formula & space group & theory & unit cell volume [Å³] & number of formula units Z \\
\hline
CdZn3Te4 & P-43m & HSEsol & 235.3 & 1 \\